glassy Hf–Zn–O (24 at.% Hf, 14.1 at.% Zn and 62 at.% O) was studied in r2SCAN with HSE06's shift (remark: a learned potential made the glass), where its computed Tauc gap energy ET equals 4.892 eV and its index of refraction at 633 nm equals 2.038. glassy GeSbTe (atomic ratio Ge:Sb:Te = 13:6:81) was studied in r2SCAN with HSE06's shift (remark: a learned potential made the glass; this method failed a lab check: Tauc gap, between like materials), where its computed Tauc gap energy ET equals 0.520 eV. glassy Bi–Te–O (9.8 at.% Bi, 25.2 at.% Te and 65 at.% O) was studied in r2SCAN with HSE06's shift (remark: a learned potential made the glass), where its computed Tauc gap energy ET equals 3.494 eV and its index of refraction at 633 nm equals 2.197. Within r2SCAN with HSE06's shift, glassy Al–Hf–La–Sr–O (21.6 at.% Al, 8.9 at.% Hf, 6.2 at.% La, 1.9 at.% Sr and 61.4 at.% O) (remark: a learned potential made the glass) is found to have a computed Tauc gap energy ET of 5.806 eV and an index of refraction at 633 nm of 1.842. amorphous Si71Al29 oxide was studied in r2SCAN with HSE06's shift (remark: a learned potential made the glass), where its computed Tauc gap energy ET equals 6.756 eV and its index of refraction at 633 nm equals 1.508. Within r2SCAN with HSE06's shift, amorphous Al53Y24Hf23 oxide (remark: a learned potential made the glass) is found to have a computed Tauc gap energy ET of 5.774 eV and an index of refraction at 633 nm of 1.856. glassy Al–W–Hf–O (14.5 at.% Al, 10.3 at.% W, 7.4 at.% Hf and 67.7 at.% O) was studied in r2SCAN with HSE06's shift (remark: a learned potential made the glass), where its computed Tauc gap energy ET equals 4.261 eV and its index of refraction at 633 nm equals 1.864. glassy GeTeSe (atomic ratio Ge:Te:Se = 37:34:29) was studied in r2SCAN with HSE06's shift (remark: a learned potential made the glass; this method failed a lab check: Tauc gap, between like materials), where its computed Tauc gap energy ET equals 0.827 eV. glassy Si–P–Al–Ge–O (22.8 at.% Si, 6.5 at.% P, 1.6 at.% Al, 1.6 at.% Ge and 67.5 at.% O) was studied in r2SCAN with HSE06's shift (remark: a learned potential made the glass), where its computed Tauc gap energy ET equals 6.742 eV and its index of refraction at 633 nm equals 1.493. glassy B–Al–Si–O (15.8 at.% B, 15.4 at.% Al, 7.3 at.% Si and 61.5 at.% O) was studied in r2SCAN with HSE06's shift (remark: a learned potential made the glass), where its computed Tauc gap energy ET equals 6.872 eV and its index of refraction at 633 nm equals 1.550. glassy Si–Sr–O–N (26.2 at.% Si, 16.1 at.% Sr, 36.4 at.% O and 21.4 at.% N) was studied in r2SCAN with HSE06's shift (remark: a learned potential made the glass), where its computed Tauc gap energy ET equals 5.049 eV and its index of refraction at 633 nm equals 1.785. Within r2SCAN with HSE06's shift, glassy AsSe (atomic ratio As:Se = 19:81) (remark: a learned potential made the glass; this method failed a lab check: Tauc gap, between like materials) is found to have a computed Tauc gap energy ET of 1.515 eV. glassy GeAsSe (atomic ratio Ge:As:Se = 38:28:34) was studied in r2SCAN with HSE06's shift (remark: a learned potential made the glass; this method failed a lab check: Tauc gap, between like materials), where its computed Tauc gap energy ET equals 0.838 eV. glassy B–Li–O (31.8 at.% B, 13.6 at.% Li and 54.5 at.% O) was studied in r2SCAN with HSE06's shift (remark: a learned potential made the glass), where its computed Tauc gap energy ET equals 7.28 eV and its index of refraction at 633 nm equals 1.534. Within r2SCAN with HSE06's shift, amorphous Si88Mg12 oxynitride with 77% N (remark: a learned potential made the glass) is found to have a computed Tauc gap energy ET of 4.660 eV and an index of refraction at 633 nm of 1.924. Within r2SCAN with HSE06's shift, glassy GaGeSbTe (atomic ratio Ga:Ge:Sb:Te = 16:40:11:33) (remark: a learned potential made the glass; this method failed a lab check: Tauc gap, between like materials) is found to have a computed Tauc gap energy ET of 0.463 eV. glassy Hf–Y–Zr–Si–O–N (18.6 at.% Hf, 8.4 at.% Y, 5.5 at.% Zr, 4 at.% Si, 53.4 at.% O and 10.2 at.% N) was studied in r2SCAN with HSE06's shift (remark: a learned potential made the glass), where its computed Tauc gap energy ET equals 4.146 eV and its index of refraction at 633 nm equals 2.151. amorphous Sn51Zn25In24 oxide was studied in r2SCAN with HSE06's shift (remark: a learned potential made the glass), where its computed Tauc gap energy ET equals 2.11 eV and its index of refraction at 633 nm equals 2.101. Within r2SCAN with HSE06's shift, glassy Al–Zr–Hf–O (29.4 at.% Al, 6.1 at.% Zr, 2.7 at.% Hf and 61.8 at.% O) (remark: a learned potential made the glass) is found to have a computed Tauc gap energy ET of 5.63 eV and an index of refraction at 633 nm of 1.811. Within r2SCAN with HSE06's shift, glassy B–Al–O (27.6 at.% B, 12.4 at.% Al and 60 at.% O) (remark: a learned potential made the glass) is found to have a computed Tauc gap energy ET of 7.147 eV and an index of refraction at 633 nm of 1.529. amorphous Ta71Al18Ba11 oxide was studied in r2SCAN with HSE06's shift (remark: a learned potential made the glass), where its computed Tauc gap energy ET equals 4.829 eV and its index of refraction at 633 nm equals 1.983. glassy GeSiAsTe (atomic ratio Ge:Si:As:Te = 14:14:8:64) was studied in r2SCAN with HSE06's shift (remark: a learned potential made the glass; this method failed a lab check: Tauc gap, between like materials), where its computed Tauc gap energy ET equals 0.677 eV. glassy Zr–La–Al–O (19.5 at.% Zr, 9.4 at.% La, 7.2 at.% Al and 63.9 at.% O) was studied in r2SCAN with HSE06's shift (remark: a learned potential made the glass), where its computed Tauc gap energy ET equals 5.365 eV and its index of refraction at 633 nm equals 2.061. Within r2SCAN with HSE06's shift, amorphous Hf54Al19Si19Sr8 oxide (remark: a learned potential made the glass) is found to have a computed Tauc gap energy ET of 5.785 eV and an index of refraction at 633 nm of 1.892.